Calculated properties

r2SCAN shifted to the HSE06 gap gives CuNb2O6 (copper(II) niobate) (space group P-1, #2) an onset of direct absorption at 1 per μm of 3.97 eV, a calculated onset above band gap of 0.20 eV, an onset of direct absorption at 10 per μm of 4.03 eV, a direct absorption at 589 nm of 0.00 per μm and an efficiency of an ideal solar cell 0.5 μm thick by direct absorption of 0.0 %.

r2SCAN+rVV10 gives GeTe4Th4 (space group C2/m, #12) an interband ε2 (3 eV) of 8.1 and an interband ε2 (5 eV) of 9.5.

HSE06 hybrid DFT predicts that intermetallic VIr2Rh (space group P4/mmm, #123) ((110) plane strained biaxially by +2%) has a volume of 13.9 Å³/atom.

r2SCAN meta-GGA gives intermetallic Ti5In4 (space group I4/mmm, #139) a formation energy of -0.17 eV/atom.

HSE06 hybrid DFT gives InGa2AlAs4 (space group Pmm2) (+1.6% biaxial strain in the (001) plane, other dimensions held) a calculated band gap of 1.05 eV.

r2SCAN meta-GGA gives AlB6O18Sr6Y (space group R-3, #148) a Frohlich coupling (hole) of 15 and a Frohlich coupling (electron) of 2.8.

HISS predicts that the (110) surface of Nb3Au2 (space group I4/mmm) (9.5 Å film) has a work function of 4.74 eV.

r2SCAN+rVV10 gives the (10-17) surface of InSb2Te4 (space group R-3m, #166) (terminated by Te over SbTe) a work function of 4.47 eV.